Simulation summary

When Sr3PdZn3 in C2/m is calculated with r2SCAN meta-GGA, the Sr-4d N(EF) per eV per Sr atom is 0.74, the Pd-4d N(EF) per eV per Pd atom is 0.12 and the Zn-3d N(EF) per eV per Zn atom is 0.005. We ran r2SCAN meta-GGA on the 193Ir Mössbauer spectrum of tetragonal La5Ir2Ge in I4/mcm, tetragonal and found that its Ir Mössbauer isomer shift with respect to iridium metal is 2.57 mm/s.